DFT results

r²SCAN+rVV10 predicts that ordered GeTe₀.₅Se₀.₅ (R3m) has a Pugh's ductility index (B/G) of 1.98, a longitudinal sound velocity of 3.07 km s⁻¹, a S-wave velocity V_S of 1.69 km s⁻¹, an average sound speed v_avg of 1.88 km s⁻¹, a Debye temperature (Θ_D) of 187 K and a glass limit of κ_lat of 0.40 W/(m·K).
r²SCAN+U predicts that CoMgNi₄O₈ (P-1) has a Pugh's ductility index (B/G) of 1.76, a longitudinal sound velocity of 7.18 km s⁻¹, a S-wave velocity V_S of 4.08 km s⁻¹, an average sound speed v_avg of 4.54 km s⁻¹, a Debye temperature (Θ_D) of 628 K and a glass limit of κ_lat of 1.8 W/(m·K).
r²SCAN gives HgO₃Zn₂ (Fdd2) a Pugh's ductility index (B/G) of 5.20, a longitudinal sound velocity of 4.51 km s⁻¹, a S-wave velocity V_S of 1.76 km s⁻¹, an average sound speed v_avg of 2.00 km s⁻¹, a Debye temperature (Θ_D) of 250 K and a glass limit of κ_lat of 0.79 W/(m·K).
r²SCAN+rVV10 gives BiSbSe₂Te (R3m) a Pugh's ductility index (B/G) of 1.63, a longitudinal sound velocity of 2.99 km s⁻¹, a S-wave velocity V_S of 1.74 km s⁻¹, an average sound speed v_avg of 1.93 km s⁻¹, a Debye temperature (Θ_D) of 185 K and a glass limit of κ_lat of 0.37 W/(m·K).
r²SCAN gives Bi₂Ti (Fddd) (remark: metallic, and in good metals electrons carry most of the heat) a Pugh's ductility index (B/G) of 2.03, a longitudinal sound velocity of 3.50 km s⁻¹, a S-wave velocity V_S of 1.91 km s⁻¹, an average sound speed v_avg of 2.13 km s⁻¹, a Debye temperature (Θ_D) of 219 K and a glass limit of κ_lat of 0.49 W/(m·K).
r²SCAN+rVV10 gives C₄₄H₂₆ (P-1) a Pugh's ductility index (B/G) of 3.02, a longitudinal sound velocity of 3.72 km s⁻¹, a S-wave velocity V_S of 1.78 km s⁻¹, an average sound speed v_avg of 2.00 km s⁻¹, a Debye temperature (Θ_D) of 284 K and a glass limit of κ_lat of 0.92 W/(m·K).
r²SCAN predicts that Au₂Ni₃Zn₄ (C2/m) (remark: metallic, and in good metals electrons carry most of the heat) has a Pugh's ductility index (B/G) of 3.43, a longitudinal sound velocity of 4.36 km s⁻¹, a S-wave velocity V_S of 2.00 km s⁻¹, an average sound speed v_avg of 2.25 km s⁻¹, a Debye temperature (Θ_D) of 283 K and a glass limit of κ_lat of 0.83 W/(m·K).
r²SCAN predicts that Sc2CSb (P63/mmc) (remark: metallic, and in good metals electrons carry most of the heat) has a Pugh's ductility index (B/G) of 1.70, a longitudinal sound velocity of 6.06 km s⁻¹, a S-wave velocity V_S of 3.48 km s⁻¹, an average sound speed v_avg of 3.86 km s⁻¹, a Debye temperature (Θ_D) of 439 K and a glass limit of κ_lat of 1.1 W/(m·K).
r²SCAN predicts that AgInS₄Si (I-4) has a Pugh's ductility index (B/G) of 2.54, a longitudinal sound velocity of 3.93 km s⁻¹, a S-wave velocity V_S of 2.00 km s⁻¹, an average sound speed v_avg of 2.24 km s⁻¹, a Debye temperature (Θ_D) of 230 K and a glass limit of κ_lat of 0.53 W/(m·K).
r²SCAN predicts that Pd₉TeY₂ (P4/mmm) (remark: metallic, and in good metals electrons carry most of the heat) has a Pugh's ductility index (B/G) of 2.74, a longitudinal sound velocity of 4.50 km s⁻¹, a S-wave velocity V_S of 2.23 km s⁻¹, an average sound speed v_avg of 2.50 km s⁻¹, a Debye temperature (Θ_D) of 290 K and a glass limit of κ_lat of 0.75 W/(m·K).
r²SCAN predicts that AuGeSc₂ (P2₁/m) (remark: metallic, and in good metals electrons carry most of the heat) has a Pugh's ductility index (B/G) of 2.16, a longitudinal sound velocity of 4.66 km s⁻¹, a S-wave velocity V_S of 2.49 km s⁻¹, an average sound speed v_avg of 2.79 km s⁻¹, a Debye temperature (Θ_D) of 306 K and a glass limit of κ_lat of 0.73 W/(m·K).
r²SCAN gives Nb₅Pd₄Si₄ (I4/m) (remark: metallic, and in good metals electrons carry most of the heat) a Pugh's ductility index (B/G) of 2.24, a longitudinal sound velocity of 6.20 km s⁻¹, a S-wave velocity V_S of 3.28 km s⁻¹, an average sound speed v_avg of 3.66 km s⁻¹, a Debye temperature (Θ_D) of 438 K and a glass limit of κ_lat of 1.1 W/(m·K).
r²SCAN predicts that Ca₂GaRu₂ (Immm) (remark: metallic, and in good metals electrons carry most of the heat) has a Pugh's ductility index (B/G) of 2.21, a longitudinal sound velocity of 5.00 km s⁻¹, a S-wave velocity V_S of 2.65 km s⁻¹, an average sound speed v_avg of 2.97 km s⁻¹, a Debye temperature (Θ_D) of 321 K and a glass limit of κ_lat of 0.76 W/(m·K).
r²SCAN gives La3Al11 (Immm) (remark: metallic, and in good metals electrons carry most of the heat) a Pugh's ductility index (B/G) of 1.41, a longitudinal sound velocity of 5.96 km s⁻¹, a S-wave velocity V_S of 3.59 km s⁻¹, an average sound speed v_avg of 3.97 km s⁻¹, a Debye temperature (Θ_D) of 429 K and a glass limit of κ_lat of 0.96 W/(m·K).
r²SCAN gives MgO₈S₂Sr (R-3) a Pugh's ductility index (B/G) of 1.54, a longitudinal sound velocity of 5.77 km s⁻¹, a S-wave velocity V_S of 3.40 km s⁻¹, an average sound speed v_avg of 3.77 km s⁻¹, a Debye temperature (Θ_D) of 494 K and a glass limit of κ_lat of 1.4 W/(m·K).
r²SCAN predicts that ordered YGa₁.₅Al₀.₅ (Cm) (remark: metallic, and in good metals electrons carry most of the heat) has a Pugh's ductility index (B/G) of 1.42, a longitudinal sound velocity of 5.27 km s⁻¹, a S-wave velocity V_S of 3.18 km s⁻¹, an average sound speed v_avg of 3.51 km s⁻¹, a Debye temperature (Θ_D) of 383 K and a glass limit of κ_lat of 0.87 W/(m·K).
r²SCAN gives AuBa₂Ga₃Pd₄ (P-4m2) (remark: metallic, and in good metals electrons carry most of the heat) a Pugh's ductility index (B/G) of 4.76, a longitudinal sound velocity of 3.47 km s⁻¹, a S-wave velocity V_S of 1.40 km s⁻¹, an average sound speed v_avg of 1.59 km s⁻¹, a Debye temperature (Θ_D) of 170 K and a glass limit of κ_lat of 0.45 W/(m·K).
r²SCAN predicts that MnTa (Pm-3m) (remark: metallic, and in good metals electrons carry most of the heat) has a Pugh's ductility index (B/G) of 1.96, a longitudinal sound velocity of 5.55 km s⁻¹, a S-wave velocity V_S of 3.05 km s⁻¹, an average sound speed v_avg of 3.40 km s⁻¹, a Debye temperature (Θ_D) of 419 K and a glass limit of κ_lat of 1.1 W/(m·K).
r²SCAN predicts that La₂(HPO₃)₃·2H₂O (P-1) has a Pugh's ductility index (B/G) of 2.21, a longitudinal sound velocity of 4.52 km s⁻¹, a S-wave velocity V_S of 2.40 km s⁻¹, an average sound speed v_avg of 2.68 km s⁻¹, a Debye temperature (Θ_D) of 353 K and a glass limit of κ_lat of 1.0 W/(m·K).
r²SCAN gives Pt2SnGe (Pmmn) (remark: metallic, and in good metals electrons carry most of the heat) a Pugh's ductility index (B/G) of 3.21, a longitudinal sound velocity of 4.10 km s⁻¹, a S-wave velocity V_S of 1.92 km s⁻¹, an average sound speed v_avg of 2.17 km s⁻¹, a Debye temperature (Θ_D) of 243 K and a glass limit of κ_lat of 0.63 W/(m·K).
r²SCAN predicts that Mg₅Rh₂ (R-3m) (remark: metallic, and in good metals electrons carry most of the heat) has a Pugh's ductility index (B/G) of 1.88, a longitudinal sound velocity of 5.24 km s⁻¹, a S-wave velocity V_S of 2.93 km s⁻¹, an average sound speed v_avg of 3.26 km s⁻¹, a Debye temperature (Θ_D) of 375 K and a glass limit of κ_lat of 0.92 W/(m·K).
r²SCAN+U predicts that Fe₃O₁₆P₄V (Pm) has a Pugh's ductility index (B/G) of 1.17, a longitudinal sound velocity of 6.08 km s⁻¹, a S-wave velocity V_S of 3.84 km s⁻¹, an average sound speed v_avg of 4.23 km s⁻¹, a Debye temperature (Θ_D) of 557 K and a glass limit of κ_lat of 1.5 W/(m·K).
r²SCAN gives IrPtSn₄Sr₂ (Amm2) (remark: metallic, and in good metals electrons carry most of the heat) a Pugh's ductility index (B/G) of 2.12, a longitudinal sound velocity of 3.48 km s⁻¹, a S-wave velocity V_S of 1.87 km s⁻¹, an average sound speed v_avg of 2.09 km s⁻¹, a Debye temperature (Θ_D) of 214 K and a glass limit of κ_lat of 0.47 W/(m·K).
r²SCAN predicts that Al₃GaNiY (Cmcm) (remark: metallic, and in good metals electrons carry most of the heat) has a Pugh's ductility index (B/G) of 1.60, a longitudinal sound velocity of 6.05 km s⁻¹, a S-wave velocity V_S of 3.53 km s⁻¹, an average sound speed v_avg of 3.92 km s⁻¹, a Debye temperature (Θ_D) of 454 K and a glass limit of κ_lat of 1.1 W/(m·K).